Task: estimate the r2SCAN+rVV10 with HSE06 band edges result for Mg on Bi's site in rhombohedral Bi2Se3 [R-3m] (in the growth that favours it most).
Answer: energy of formation for net charge +1 with the electron chemical potential at the VBM 1.09 eV

Task: estimate the HSE06 result for Sc2InIO8 [Cmmm].
Answer: computed bandgap 3.44 eV

Task: estimate the r2SCAN+rVV10 result for Hg2TeBr3 [P21/c].
Answer: hull distance 0.0 meV atom⁻¹, crystal binding energy relative to isolated atoms 1.88 eV atom⁻¹, mass per unit volume 6.92 g/cc and ΔHf (incl. SOC) -0.469 eV atom⁻¹

Task: estimate the r2SCAN result for Hf3Fe2Ir [P4/mmm].
Answer: net magnetic moment μ 0.18 μ_B/atom

Task: estimate the r2SCAN+rVV10 result for a P63/mmc Tl(0001)/P6/mmm TaB2(10-11) stack.
Answer: interfacial work of separation 1.28 J/m^2, shortest interatomic distance across the interface 2.57 angstrom and contact potential difference Φ(Tl) − Φ(TaB2) -0.83 eV

Task: estimate the r2SCAN result for RbHClF [Ima2].
Answer: computed Eg^dir 5.68 eV

Q: What does r2SCAN+rVV10 shifted to the HSE06 gap give for CsTiSe2S [P-1]?
A: The photon energy at which the direct absorption coefficient reaches 10 μm⁻¹ is 2.14 eV.

Task: estimate the LDA+U result for a sheet of Ta2Cr2O11 [R-3m] (1 layer).
Answer: surface electron affinity (EA) 6.57 eV

Q: What does a dielectric-dependent hybrid + spin-orbit coupling give for the BaHf0.5Ti0.5O3/SrSnO3 interface, strained to KNbO3 (001)?
A: The band offset VBM(BaHf0.5Ti0.5O3) − VBM(SrSnO3) is 0.589 eV, the computed band gap Eg of BaHf0.5Ti0.5O3 is 4.250 eV and the computed band gap Eg of SrSnO3 is 4.494 eV.

Task: estimate the HSE12s result for PdCuIn4 [P4/mmm].
Answer: mean atomic volume 21.6 A^3/atom

Task: estimate the r2SCAN result for ScMg8Au6 [R-3].
Answer: mean atomic volume 20.2 A^3/atom

Q: What does HSE06 give for the (100) surface of SrB4S7 [Pmn21] (BS2 termination above S, from the bulk band edges)?
A: The VBM depth below vacuum is 6.64 eV.